First-principles data

* orthorhombic LaTaN₂O in Ima2: SG4 unit cell volume 259.5 Å³, number of atoms in the cell 20, volume per atom 12.98 Å³